Computed values

PBEsol run on cubic perovskite barium metasilicate finished: K_0 = 200 GPa